orthorhombic W2TiCr3 (Amm2) by r2SCAN+rVV10 -> formation energy 0.15 eV/atom
orthorhombic Tl2Pd3Se4 (Fmmm) by r2SCAN+rVV10 -> formation energy -0.42 eV/atom
rhombohedral CsTaF6 (R-3m) by r²SCAN -> formation energy -3.51 eV/atom
monoclinic K2TiBr4Cl2 (C2/m) by r2SCAN+rVV10 -> formation energy -1.83 eV/atom
tetragonal Mn3AgN (P-4m2) by MACE-MPA-0 (machine-learned potential) (remark: doubtful) -> formation energy -0.12 eV/atom
V6C2N (P-31m) by r²SCAN -> formation energy -0.75 eV/atom
hexagonal SrPt2Cu3 (P6/mmm) by r²SCAN -> formation energy -0.38 eV/atom
tetragonal Ta5Ni4P4 (I4/m) by r²SCAN -> formation energy -0.84 eV/atom
antifluorite Mg2Ge (Fm-3m) by revTPSS -> formation energy -0.30 eV/atom [measured: formation enthalpy = -115.2 kJ/mol (cubic, 298 K)]
hexagonal TiPd2In (P63/mmc) by PET-OMat-S (machine-learned potential) -> formation energy -0.50 eV/atom
rhombohedral Cu2Sn3 (R-3c) by r²SCAN -> formation energy 0.10 eV/atom
triclinic AgAl27Sn14Te14 (P1) by HSEsol -> formation energy -0.15 eV/atom
rhombohedral Ba4LuMn3O12 (R-3m) by r2SCAN+U -> formation energy -2.72 eV/atom
trigonal WRuN2 (P3m1) by PET-MAD-S 1.6 (machine-learned potential) (remark: doubtful: it relaxed to a cell whose proportions differ from the given one's by over 8%) -> formation energy -0.01 eV/atom
orthorhombic Pt3AgSn4 (Cmce) by r²SCAN -> formation energy -0.42 eV/atom
triclinic C9H11BrN2O3 (P-1) by r2SCAN+rVV10 -> formation energy -0.31 eV/atom